Calculated properties

Ge3SiO8 (Cmmm) by r²SCAN → volume of the conventional unit cell (24 atoms) 214.6 Å³, volume per atom 8.941 Å³